Calculated properties

When ordered Zr$_{0.5}$Ti$_{0.5}$O$_{2}$ [C2/m, monoclinic] is calculated with r2SCAN meta-GGA, the distance between the nearest titanium and oxygen atoms is 1.82 Å and the distance between the nearest zirconium and oxygen atoms is 1.95 Å.

When LaMnFeSi$_{2}$ (lanthanum manganese iron silicide) [I$\bar{4}$m2, tetragonal] is calculated with r2SCAN meta-GGA, the distance between the nearest iron and silicon atoms is 2.46 Å, the distance between the nearest manganese and silicon atoms is 2.46 Å and the distance between the nearest lanthanum and silicon atoms is 3.17 Å.

We ran r2SCAN meta-GGA on EuTiV$_{2}$O$_{8}$ (europium titanium vanadium oxide) [C2, monoclinic] and found that its distance between the nearest vanadium and oxygen atoms is 1.66 Å, its distance between the nearest titanium and oxygen atoms is 1.93 Å and its distance between the nearest europium and oxygen atoms is 2.46 Å.

We ran r2SCAN meta-GGA on BiAlCrO$_{6}$ (bismuth aluminum chromium oxide) [P4$_{2}$nm, tetragonal] and found that its distance between the nearest aluminum and oxygen atoms is 1.89 Å, its distance between the nearest chromium and oxygen atoms is 1.90 Å and its distance between the nearest bismuth and oxygen atoms is 2.07 Å.

When BaBeS$_{2}$ (barium beryllium sulfide) [Ama2, orthorhombic] is calculated with r2SCAN meta-GGA, the distance between the nearest beryllium and sulfur atoms is 2.12 Å and the distance between the nearest barium and sulfur atoms is 3.10 Å.

We ran r2SCAN meta-GGA on Rh2TiIn [I4/mmm] and found that its distance between the nearest rhodium and indium atoms is 2.73 Å and its distance between the nearest rhodium and titanium atoms is 2.73 Å.

We ran r²SCAN+rVV10 on RaCa$_{2}$As$_{2}$ (radium calcium arsenide) [P$\bar{3}$m1, trigonal] and found that its distance between the nearest calcium and arsenic atoms is 2.95 Å and its distance between the nearest radium and arsenic atoms is 3.55 Å.

We ran r²SCAN+rVV10 on LiInSn2Cl6 [R3] and found that its distance between the nearest tin and chlorine atoms is 2.56 Å, its distance between the nearest lithium and chlorine atoms is 2.58 Å and its distance between the nearest indium and chlorine atoms is 2.96 Å.

We ran r2SCAN meta-GGA on Mg$_{3}$Pd$_{2}$Ga$_{4}$ intermetallic [C2/m, monoclinic] and found that its distance between the nearest palladium and gallium atoms is 2.51 Å and its distance between the nearest magnesium and gallium atoms is 2.80 Å.

When Na$_{4}$ReN$_{3}$ (sodium rhenium nitride) [Cc, monoclinic] is calculated with r2SCAN meta-GGA, the distance between the nearest rhenium and nitrogen atoms is 1.79 Å and the distance between the nearest sodium and nitrogen atoms is 2.32 Å.

When MgMnF$_{6}$ (magnesium manganese fluoride) [P$\bar{3}$1c, trigonal] is calculated with r²SCAN+U, the distance between the nearest manganese and fluorine atoms is 1.81 Å and the distance between the nearest magnesium and fluorine atoms is 2.00 Å.

When Hf$_{3}$NbZn$_{8}$ intermetallic [R3m, rhombohedral] is calculated with r2SCAN meta-GGA, the smallest zinc–zinc separation d$_{min}$ is 2.54 Å, the distance between the nearest hafnium and zinc atoms is 2.95 Å and the distance between the nearest niobium and zinc atoms is 2.95 Å.

When La$_{4}$Ag intermetallic [I4/mmm, tetragonal] is calculated with r2SCAN meta-GGA, the distance between the nearest lanthanum and silver atoms is 3.31 Å and the smallest lanthanum–lanthanum separation d$_{min}$ is 3.75 Å.

We ran r²SCAN+rVV10 on ordered Rb$_{0.5}$K$_{0.5}$I [R$\bar{3}$m, rhombohedral] and found that its distance between the nearest potassium and iodine atoms is 3.52 Å and its distance between the nearest rubidium and iodine atoms is 3.64 Å.

We ran r²SCAN+rVV10 on Ba$_{2}$HfTe$_{4}$ (barium hafnium telluride) [P2$_{1}$/m, monoclinic] and found that its distance between the nearest hafnium and tellurium atoms is 2.70 Å and its distance between the nearest barium and tellurium atoms is 3.47 Å.

We ran r²SCAN+rVV10 on Cs$_{3}$Rb$_{2}$TlCl$_{6}$ (cesium rubidium thallium chloride) [C2/m, monoclinic] and found that its distance between the nearest thallium and chlorine atoms is 3.24 Å, its distance between the nearest rubidium and chlorine atoms is 3.27 Å and its distance between the nearest cesium and chlorine atoms is 3.41 Å.

We ran r2SCAN meta-GGA on Sc$_{3}$RhZn intermetallic [Cmcm, orthorhombic] and found that its distance between the nearest scandium and rhodium atoms is 2.80 Å and its distance between the nearest scandium and zinc atoms is 2.81 Å.

We ran r²SCAN+rVV10 on C$_{22}$H$_{12}$Cl$_{2}$N$_{2}$O [P$\bar{1}$, triclinic] and found that its distance between the nearest carbon and hydrogen atoms is 1.08 Å, its distance between the nearest carbon and nitrogen atoms is 1.16 Å, its distance between the nearest carbon and oxygen atoms is 1.23 Å, its smallest carbon–carbon separation d$_{min}$ is 1.36 Å and its distance between the nearest carbon and chlorine atoms is 1.74 Å.

When Pt$_{8}$Zn$_{2}$Si (platinum zinc silicide) [C2/m, monoclinic] is calculated with r2SCAN meta-GGA, the distance between the nearest platinum and silicon atoms is 2.36 Å and the distance between the nearest platinum and zinc atoms is 2.53 Å.

When Rh$_{6}$IrCu intermetallic [C2/m, monoclinic] is calculated with r2SCAN meta-GGA, the distance between the nearest rhodium and copper atoms is 2.65 Å, the distance between the nearest rhodium and iridium atoms is 2.66 Å and the smallest rhodium–rhodium separation d$_{min}$ is 2.66 Å.

We ran r2SCAN meta-GGA on Al$_{4}$CON$_{2}$ [I$\bar{4}$2m, tetragonal] and found that its distance between the nearest aluminum and carbon atoms is 1.90 Å, its distance between the nearest aluminum and nitrogen atoms is 1.90 Å and its distance between the nearest aluminum and oxygen atoms is 1.96 Å.

We ran r²SCAN+rVV10 on C$_{4}$H$_{10}$Sb [P$\bar{1}$, triclinic] and found that its distance between the nearest carbon and hydrogen atoms is 1.09 Å and its distance between the nearest carbon and antimony atoms is 2.18 Å.

We ran r²SCAN+rVV10 on MgCrO$_{4}$·11H$_{2}$O [P$\bar{1}$, triclinic] and found that its distance between the nearest oxygen and hydrogen atoms is 0.97 Å, its distance between the nearest chromium and oxygen atoms is 1.63 Å and its distance between the nearest magnesium and oxygen atoms is 2.03 Å.

When Rb4MgCl6 [R-3c] is calculated with r²SCAN+rVV10, the distance between the nearest magnesium and chlorine atoms is 2.54 Å and the distance between the nearest rubidium and chlorine atoms is 3.17 Å.

When C$_{17}$H$_{8}$F$_{3}$N$_{5}$ [P$\bar{1}$, triclinic] is calculated with r²SCAN+rVV10, the distance between the nearest carbon and hydrogen atoms is 1.08 Å, the distance between the nearest carbon and nitrogen atoms is 1.16 Å, the smallest nitrogen–nitrogen separation d$_{min}$ is 1.33 Å, the distance between the nearest carbon and fluorine atoms is 1.34 Å and the smallest carbon–carbon separation d$_{min}$ is 1.36 Å.

We ran r²SCAN+rVV10 on CeTe$_{2}$Se [Cmcm, orthorhombic] and found that its distance between the nearest cerium and selenium atoms is 2.99 Å and its smallest tellurium–tellurium separation d$_{min}$ is 3.04 Å.

We ran r²SCAN+rVV10 on RhPoAt [C2/m] and found that its distance between the nearest rhodium and polonium atoms is 2.68 Å and its distance between the nearest rhodium and astatine atoms is 2.86 Å.

We ran r²SCAN+U on Sr$_{10}$Co$_{2}$Fe$_{3}$Mo$_{5}$O$_{30}$ [P$\bar{1}$, triclinic] and found that its distance between the nearest molybdenum and oxygen atoms is 1.89 Å, its distance between the nearest iron and oxygen atoms is 2.04 Å, its distance between the nearest cobalt and oxygen atoms is 2.07 Å and its distance between the nearest strontium and oxygen atoms is 2.55 Å.

When Eu$_{2}$Mg$_{17}$ intermetallic [P6$_{3}$/mmc, hexagonal] is calculated with r2SCAN meta-GGA, the smallest magnesium–magnesium separation d$_{min}$ is 3.00 Å and the distance between the nearest europium and magnesium atoms is 3.59 Å.

When Ba$_{4}$PdAu intermetallic [P4/mmm, tetragonal] is calculated with r2SCAN meta-GGA, the distance between the nearest barium and palladium atoms is 3.38 Å and the distance between the nearest barium and gold atoms is 3.42 Å.

We ran r2SCAN meta-GGA on Nb$_{2}$Ru$_{5}$Si (niobium ruthenium silicide) [Pbam, orthorhombic] and found that its distance between the nearest ruthenium and silicon atoms is 2.51 Å and its distance between the nearest niobium and ruthenium atoms is 2.63 Å.

When Ba$_{2}$IF$_{3}$ [P$\bar{3}$m1, trigonal] is calculated with r2SCAN meta-GGA, the distance between the nearest barium and fluorine atoms is 2.61 Å, the smallest fluorine–fluorine separation d$_{min}$ is 2.86 Å and the distance between the nearest barium and iodine atoms is 3.68 Å.